First-principles data

Crystal & Space group & Functional & Remark & Result \\
\hline
LaRu2Si2 & I4/mmm & DFT (PBE) & - & cell volume 180.9 Å³; number of atoms in the cell 10 \\
tetragonal InNaSe & P4/mmm, no. 123 & SevenNet-l3i5 (machine-learned potential) & - & unit cell volume (3 atoms) 99.29 Å³; volume per atom 33.10 Å³ \\
full-Heusler HfNi$_2$Sn & Fm$\bar{3}$m, no. 225 & DFT (PBEsol) & - & cell volume V (Z = 4) 237.5 Å³ \\
WMoS3Se & P3m1 & MACE-MPA-0+D3(BJ) (machine-learned potential) & - & unit cell volume 110.4 Å³; number of formula units Z 1; volume per atom 18.40 Å³ \\
rhombohedral Cd$_2$Hg$_3$S$_2$Te$_3$ & R3m, no. 160 & r2SCAN meta-GGA & - & unit-cell volume (hexagonal axes) 939.2 Å³; number of formula units Z 3 \\
tetragonal CsMgSb & P4/nmm, no. 129 & r2SCAN meta-GGA & - & unit cell volume 220.1 Å³; number of formula units Z 2 \\
Ag2TaNbS4 & P-6m2 & r2SCAN meta-GGA & - & volume of the unit cell 152.0 Å³; number of formula units Z 1; volume per atom 19.00 Å³ \\
cubic TaFe & Pm$\bar{3}$m, no. 221 & EAM (force field) & - & unit cell volume (2 atoms) 27.69 Å³; volume per atom 13.84 Å³ \\
IrPt3 & Pm-3m & vdW-DF3-opt1 & - & conventional cell volume (Z = 1) 59.84 Å³ \\
orthorhombic Ba$_2$TiSnO$_6$ & Pmm2, no. 25 & rigid-ion Morse (force field) & doubtful & cell volume 134.4 Å³; number of formula units Z 1; volume per atom 13.44 Å³ \\
MoIr3 & P63/mmc & r2SCAN meta-GGA & - & volume of the unit cell (8 atoms) 115.0 Å³ \\
FeMoCo16 & C2/m & PET-OMat-S (machine-learned potential) & - & conventional cell volume 399.6 Å³; number of atoms in the cell 36 \\
zinc-blende ZnS & F-43m & DFT (PBEsol) & - & cell volume 153.2 Å³; number of atoms in the cell 8 \\
orthorhombic Ni$_3$Cu & Pmmn, no. 59 & DFT (PBEsol) & - & unit-cell volume (8 atoms) 84.92 Å³ \\
tetragonal KTlSe$_2$ & I$\bar{4}$2d, no. 122 & r2SCAN meta-GGA & - & volume of the unit cell (16 atoms) 545.6 Å³ \\
cubic cadmium monoxide & F$\bar{4}$3m, no. 216 & r2SCAN meta-GGA & - & conventional cell volume (8 atoms) 132.2 Å³ \\
Heusler Ni$_2$TaGa & - & r²SCAN+rVV10 & - & cell volume V (Z = 4) 205.9 Å³; volume per atom 12.87 Å³ \\
cubic ordered CdTe$_{0.75}$Se$_{0.25}$ & P$\bar{4}$3m, no. 215 & PET-MAD-S 1.6+D3(BJ) (machine-learned potential) & - & unit cell volume (8 atoms) 263.8 Å³ \\
Gd3ZnAl & P42nm & DFT (PBE) & - & cell volume 521.8 Å³; number of formula units Z 4 \\
Zr4CN3 & Cmmm & MACE-MPA-0 (machine-learned potential) & - & volume of the conventional unit cell 198.2 Å³; number of atoms in the cell 16 \\
rhombohedral CaAl$_2$As$_2$ & R$\bar{3}$m, no. 166 & r²SCAN-L & - & unit cell volume (hexagonal axes, Z = 3) 346.5 Å³ \\
rhombohedral ordered AlP$_{0.5}$As$_{0.25}$Sb$_{0.25}$ & R3m, no. 160 & GFN1-xTB (tight binding) & - & unit cell volume (hexagonal axes) 532.4 Å³; number of atoms in the cell 24; volume per atom 22.18 Å³ \\
monoclinic In$_4$BAs$_3$Sb$_2$ & Cm, no. 8 & r2SCAN meta-GGA & - & unit-cell volume 547.2 Å³; number of formula units Z 2; volume per atom 27.36 Å³ \\
trigonal Al$_2$CS & P3m1, no. 156 & DFT-LDA & - & unit-cell volume 59.46 Å³; number of formula units Z 1 \\
Ga3AlP4 & P3m1 & r2SCAN meta-GGA & - & volume of the conventional unit cell 162.7 Å³; number of formula units Z 1 \\
MnFe5CoNi & Immm & DFT (PBEsol) & - & unit cell volume (Z = 2) 175.5 Å³ \\
rhombohedral RuCo$_3$Ag & R3m, no. 160 & r2SCAN meta-GGA & - & conventional cell volume (hexagonal axes) 194.2 Å³; number of formula units Z 3 \\
tetragonal Fe$_3$Co$_4$In & P4/mmm, no. 123 & r2SCAN meta-GGA & - & volume of the unit cell 98.32 Å³; number of atoms in the cell 8 \\
CaMgSi & Pnma & B3LYP & - & unit cell volume (12 atoms) 278.0 Å³; volume per atom 23.17 Å³ \\
orthorhombic Fe$_2$Co$_3$Pt & Cmmm, no. 65 & EAM (force field) & - & unit cell volume 137.2 Å³; number of atoms in the cell 12; volume per atom 11.43 Å³ \\
tetragonal cadmium germanium diarsenide & P$\bar{4}$m2, no. 115 & r2SCAN meta-GGA & - & volume of the unit cell 101.6 Å³; number of formula units Z 1 \\
orthorhombic Li$_5$PS$_4$F$_2$ & Amm2, no. 38 & r2SCAN meta-GGA & - & unit cell volume 358.1 Å³; number of atoms in the cell 24 \\